Formula, Symmetry, System, Theory, Remark, Result
Hg2 S1 Se2 Te1 Zn2, "Pmm2, No. 25", -, Stillinger-Weber (force field), -, volume 25.9 Å³ per atom
HgZn3S2Te2, R3m, -, Stillinger-Weber (force field), -, elastic constant C44 21.31 GPa; Poisson's ratio (Hill average) 0.359; longitudinal speed of sound in a polycrystal 4.553 km/s; transverse speed of sound in a polycrystal 2.136 km/s; elastic Debye temperature 245.0 K
La3 Ru1 Sn1, "P2_1/m, No. 11", "(010) facet, 10.9-Å-thick slab", MACE-MPA-0 (machine-learned potential), -, surface energy 0.88 J/m²
Zr3NiPd3As4, Pm, -, r2SCAN, -, mean Bader basin volume (Zr) 14.0 Å³; mean Bader basin volume (Ni) 13.6 Å³; mean Bader basin volume (Pd) 18.1 Å³; mean Bader basin volume (As) 21.1 Å³
TlTbSe2, R-3m, at 600 K, r2SCAN+rVV10, -, median free path (heat carriers) 3.7 nm; median speed (heat carriers) 1.6 km/s; median lifetime (heat carriers) 2.8 ps
ζ-V4C3, -, -, r2SCAN, -, mean Bader basin volume (V) 9.2 Å³; mean Bader basin volume (C) 10.4 Å³
ordered Cd0.5Zn0.5As2, "F222, No. 22", -, "r2SCANh, of the electrons alone, at long wavelengths", -, birefringence 0.239; refractive index 3.471
Ag2 C2 N2 O1 S1, "Pm, No. 6", -, optPBE-vdW, -, volume 18.4 Å³ per atom
Mn1 Nb1 Ni2, "P4/mmm, No. 123", -, r2SCAN, -, site moments (Nb) -0.66 μB; site moments (Mn) 2.79 μB; site moments (Ni) 0.03 μB
Hf1 Nb6 P4, "P-6m2, No. 187", -, r2SCAN, -, density 7.937 g/cm³; mean distance to the nearest neighbour 2.568 Å; lattice constant a 7.817 Å; lattice constant c 3.399 Å; mean distance from the Nb site to its first shell of neighbours 2.750 Å
Hf2ZrAlC4, Pmmm, -, r2SCAN+SOC, -, density of states within about 0.2 eV of the Fermi level 0.377 states/eV per atom
amorphous Hf63Zn37 oxide, -, -, r2SCAN with HSE06's shift, a learned potential made the glass, theoretical Tauc gap 4.892 eV; refractive index at 633 nm 2.038
Ta3Nb4Pd, Pmmm, -, r2SCAN, -, reflectance (450 nm) 53 %; reflectance (550 nm) 62 %; reflectance (633 nm) 63 %; reflectance (650 nm) 64 %
MgMoO4, Cmcm, holes, HSE06 with spin–orbit coupling, -, Seebeck coefficient at 600 K (doping 1e+18 per cm³) 665 μV/K; Seebeck coefficient at 600 K (doping 1e+19 per cm³) 467 μV/K; Seebeck coefficient at 600 K (doping 1e+20 per cm³) 275 μV/K; Seebeck coefficient at 600 K (doping 1e+21 per cm³) 116 μV/K
RbLiHfS3, Cmcm, Nb on Hf's site, r2SCAN with HSE06 band edges, -, unpaired electrons (charge +1) 0.00; unpaired electrons (charge 0) 1; unpaired electrons (charge -1) 2; unpaired electrons (charge -2) 3
Al1 Bi2 Ti4, "I4/mcm, No. 140", -, r2SCAN, -, resistivity times mean free path along worst axis 52.9 ×10⁻¹⁶ Ω m²; spin polarisation of current 19 %